We ran r²SCAN and r²SCAN+rVV10 on rhombohedral CdMgTe2 (space group R3m, #160) and found that its high-frequency dielectric constant ε∞ is 6.08, its vibrational part of the static dielectric constant is 2.58, its optical index n is 2.47, its birefringence δ is 0.022, its sub-bandgap reflectance is 0.179 and its electronic dipole polarizability is 20.4 Å³ per formula unit. We ran DFT-HSE06 on O replacing Se (O_Se) in monoclinic Sr2Si2Se5 (space group P21/c, #14) (reduced coordinates (0.09, 0.08, 0.94), position 4e) and found that its charge-state transition level (0/2−) referenced to the VBM is 2.37 eV and its charge-state transition level (0/2−) under the CBM is 0.48 eV. When Cr3(P2O7)2 (space group P-1) is calculated with r²SCAN+U and HSE06, the static dielectric constant ε0 is 6.8. We ran r²SCAN+U on inverse trirutile Cr2WO6 (space group P42/mnm) and found that its vibrational Helmholtz free energy at 50 K is 77 meV per atom, its vibrational Helmholtz free energy at 100 K is 76 meV per atom, its vibrational Helmholtz free energy at 200 K is 70 meV per atom, its vibrational Helmholtz free energy at 298 K is 58 meV per atom, its vibrational Helmholtz free energy at 600 K is -14 meV per atom and its vibrational Helmholtz free energy at 1000 K is -163 meV per atom. We ran r²SCAN+U on monoclinic manganese(IV) selenite (space group P21/c, #14) and found that its heat of formation is -1.21 eV/atom. When orthorhombic Ni6Sr3As2P4 (space group Immm, #71) is calculated with DFT-r2SCAN, the DOS(EF) is 0.60 per eV per atom. When La6GaSn2 (space group P-62m) is calculated with DFT-r2SCAN, the Ga 4p electron count per atom (filled states) is 2.2, the normalized first moment of the occupied Ga 4p projected density of states about EF is -1.10 eV, the Sn 5s electron count per atom (filled states) is 1.4, the normalized first moment of the occupied Sn 5s projected density of states about EF is -6.88 eV, the Sn 5p electron count per atom (filled states) is 3.0 and the normalized first moment of the occupied Sn 5p projected density of states about EF is -1.55 eV. We ran DFT-r2SCAN on monoclinic Li2Rb2GeO4 (space group C2/m, #12) and found that its heat of formation is -1.75 eV/atom. When orthorhombic Al7Ni5Y (space group Imm2, #44) is calculated with r²SCAN, from the Fermi surface, the mean free-carrier plasma frequency ωpl is 2.66 eV. We ran HSE06 with spin–orbit coupling on Mg0.3125Zn0.6875O/ZnO on ZnO(0001) (remark: this method failed a lab check: barrier for holes) and found that its valence band offset Ev(Mg0.3125Zn0.6875O) − Ev(ZnO) is -0.242 eV. We ran r²SCAN+rVV10 on a (001)-oriented surface of monoclinic CdMg2Ag2Te4 (space group C2/m, #12) and found that its E_surf is 0.45 J m⁻². We ran DFT-r2SCAN on tetragonal GaPd2CaSi (space group P4/nmm, #129) and found that its mean atomic volume is 18.1 Å^3/atom. When VP2O7 (space group C2/c) is calculated with r²SCAN+U, the B0 is 33 GPa. We ran DFT-r2SCAN on RuPd2Al3 (space group P4/mmm) and found that its unscreened Drude plasma frequency ħω_p is 5.73 eV, its lowest unscreened intraband plasma energy over electric-field directions is 3.97 eV, its lowest bulk plasmon energy is 19.49 eV, its localised surface plasmon Q factor (−ε1/ε2) for 633 nm light is 0.33, its total solar absorptance of an opaque surface is 41 % and its VLT (10 nm film) is 37 %. When F replacing Te (F_Te) in monoclinic Zn3TeSe2 (space group Cc, #9) (growth conditions giving the lowest defect formation energy) is calculated with r²SCAN+rVV10 with HSE06 band edges, the defect formation energy E^f for a mid-gap Fermi level is 1.49 eV. When antifluorite dipotassium telluride is calculated with r²SCAN+rVV10, the bulk-to-shear modulus ratio is 2.17, the longitudinal acoustic velocity is 3.09 km/s, the shear wave velocity is 1.65 km/s, the Debye sound velocity vD is 1.85 km/s, the θD is 155 K and the minimum lattice thermal conductivity is 0.28 W/(m K).